Computed values

Ba2SrAu2Al2O5 (space group P1) | r2SCAN | unit cell volume (Z = 2): 457.4 Å³ | volume per atom: 19.06 Å³
LaPtGa2Al (space group Imm2) | LDA | volume of the conventional unit cell: 192.5 Å³ | number of formula units Z: 2
trigonal HgMgS$_{2}$ (space group P3m1, #156) | PET-MAD-S 1.6 (machine-learned potential) | volume of the unit cell: 97.73 Å³ | number of formula units Z: 1 | volume per atom: 24.43 Å³
monoclinic Si$_{3}$AsP$_{2}$ (space group C2/m, #12) | HSE06 | conventional cell volume (24 atoms): 580.8 Å³
SnBaAg2Se4 (space group No. 23) | r2SCAN+rVV10 | volume of the unit cell: 444.5 Å³ | number of atoms in the cell: 16
In3GaP2As2 (space group Pmm2) | r2SCAN | unit cell volume: 204.6 Å³ | number of formula units Z: 1 | volume per atom: 25.58 Å³
tetragonal Mg$_{2}$Cd$_{3}$S$_{5}$ (space group I-4m2, #119) | PBEsol+D3(BJ) | volume of the unit cell: 464.5 Å³ | number of formula units Z: 2
monoclinic SbBiTeSe$_{2}$ (space group Cm, #8) | r2SCAN+D3(BJ) | volume of the unit cell (Z = 4): 606.1 Å³
orthorhombic Ti$_{5}$Mo$_{3}$ (space group Pmm2, #25) | PBEsol | conventional cell volume: 126.8 Å³ | number of atoms in the cell: 8
monoclinic Sr$_{2}$VO$_{4}$(OH) (space group P2$_{1}$/c, #14) | r2SCAN | cell volume (36 atoms): 503.6 Å³
γ-CuBr (space group F-43m) | PBEsol+D3(BJ) | unit cell volume (8 atoms): 167.4 Å³
monoclinic Pt$_{4}$GeSi$_{3}$ (space group Pm, #6) | PBE | unit cell volume: 126.1 Å³ | number of atoms in the cell: 8